DFT results

Compound, Space group, experiment, Method, Remark, Enthalpy of formation [eV per atom]
PdZn₂F₈, #12, -, r2SCAN meta-GGA, -, -2.03
FeSi2, P4/mmm, formation enthalpy = -77.8 kJ/mol (tetragonal), GGA-PBEsol, -, -0.51
ScRhFeCd, F-43m, -, PET-OMat-S (machine-learned potential), -, -0.17
PbTi₃, #223, -, HSE06 hybrid DFT, "doubtful: the cells may be in different spin or electronic states, so their differences needn't come from the stated change", -0.19
Sn₃NiRh₄Sr₂, #115, -, GGA-PBEsol, -, -0.47
Hg₈Mg₇PbO₁₆, #12, -, GGA-PBEsol, -, -1.45
AlZnPt₂Ni₂Ti₂, #115, -, r2SCAN meta-GGA, -, -0.74
ordered Rb₁.₅K₀.₅Te, #115, -, GGA-PBEsol, -, -0.99
AuScSi, #186, -, r2SCAN meta-GGA, -, -0.80
NbAcCa₂O₆, #7, -, r2SCAN meta-GGA, -, -3.35
ScPO₄, #180, -, LAK, doubtful: it includes the strain energy of another functional's geometry, -3.06
In5GaAl2N4P4, Pm, -, r2SCAN meta-GGA, -, -0.34